With DFT-HSE06, we obtain for La12Ga20O47Te [P1, No. 1] a total magnetic moment per formula unit of 0.00 μB.
With DFT-r2SCAN, we obtain for ThZrMn4 [Cmc2_1, No. 36] a total magnetic moment of 5.93 μB/formula unit.
With r2SCAN+rVV10, we obtain for Sn2(PO4)Cl [Ama2, No. 40] a net magnetic moment of 0.00 μB per formula unit.
Calculations on Mn3FeSi4 [R3, No. 146] with DFT-r2SCAN yield a magnetic moment per formula unit of 7.23 μB.
Calculations on TiSnSi [Fdd2, No. 43] with DFT-r2SCAN yield a magnetic moment of 0.00 μB/formula unit.
With DFT-PBEsol, we obtain for Sc3Al [P6_3/mmc, No. 194] (remark: the magnetic order is undecided) a net moment per formula unit of 0.3 μB.
Calculations on Sr3TiNb4O15 [Pc, No. 7] with r2SCAN+rVV10 yield a net moment per formula unit of 0.00 μB.
Calculations on RbBi2IF6 [P-3m1, No. 164] with r2SCAN+rVV10 yield a net magnetic moment of 0.00 μB per formula unit.
With DFT-PBEsol, we obtain for Co3Pd2Ge3 [P3m1, No. 156] (remark: another spin order may be lower) a net moment per formula unit of 2.05 μB.
Calculations on Co5Ga4As2 [R-3m, No. 166] with DFT-r2SCAN yield a total magnetic moment per formula unit of 0.00 μB.
With r2SCAN+rVV10, we obtain for PdOsS3 [Pca2_1, No. 29] a total spin moment per formula unit of 0.00 μB.
Calculations on K3CeY2S6 [C2/m, No. 12] with r2SCAN+rVV10 yield a magnetic moment of 1.00 μB per formula unit.
Calculations on Ir3Co [I4/mmm] with DFT (LDA) yield a total magnetic moment of 0.00 μB per formula unit.
Calculations on Mn6Te5S [R32, No. 155] with PBEsol+SOC (remark: not the ground state) yield a net moment m per formula unit of 21.39 μB.
Calculations on MgCu2-type PuNi2 with optB86b-vdW+SOC (remark: other calculations of this phase find no net moment) yield a total spin moment of 4.52 μB per formula unit.
With HSE06+D3, we obtain for In2SnS [I-42d, No. 122] a total spin moment of 0.00 μB per formula unit.
Calculations on CeBN [Cmcm, No. 63] with DFT-r2SCAN (remark: the magnetic order is undecided) yield a total magnetic moment of 0.00 μB per formula unit.
Calculations on VPt7 [I4/mmm, No. 139] with DFT-PBEsol yield a total spin moment of 0.57 μB per formula unit.
Calculations on Mg6CdMnGa8Al8O32 [P1, No. 1] with DFT-r2SCAN (remark: the magnetic order is undecided) yield a magnetic moment per formula unit of 5.00 μB.
Calculations on Tl2BrCl [Fm-3m, No. 225] with DFT-r2SCAN yield a magnetic moment per formula unit of 0.00 μB.
With r2SCAN+U, we obtain for CsSrPuCl6 [P-31c] a magnetic moment of 5.00 μB/formula unit.
With DFT (LDA), we obtain for Heusler MnRu2Sb (remark: other calculations of this phase find no net moment) a magnetic moment of 4.00 μB/formula unit.
Calculations on V4RuGa [P4/mmm, No. 123] with DFT-r2SCAN yield a magnetic moment per formula unit of 0.00 μB.
Calculations on CoRh2Se4 [C2/m] with r2SCAN+rVV10 yield a net magnetic moment of 0.00 μB/formula unit.
Calculations on ZnHfTeO6 [P4_2nm, No. 102] with r2SCANh yield a total spin moment per formula unit of 0.00 μB.
With r2SCAN+U, we obtain for CoGaNbO6 [P321, No. 150] a net moment m per formula unit of 0.00 μB.
Calculations on MnCo4Ni8 [C2/m] with DFT-r2SCAN yield a net magnetic moment of 16.50 μB per formula unit.
Calculations on YbTi(PO4)2 [C2/m] with r2SCAN+U yield a total magnetic moment of 0.00 μB per formula unit.
Calculations on MnRu3C [Pm-3m, No. 221] with DFT-PBE yield a magnetic moment of 3.04 μB/formula unit.
Calculations on W2VSe4Te2 [P3m1, No. 156] with vdW-DF-cx yield a total spin moment of 0.94 μB/formula unit.
With PBEsol+SOC, we obtain for URuGa5 [P4/mmm, No. 123] (remark: not the ground state; doubtful) a magnetic moment per formula unit of 0.72 μB.
Calculations on CsRbZnTiO4 [I-4] with DFT-r2SCAN yield a total magnetic moment of 0.00 μB per formula unit.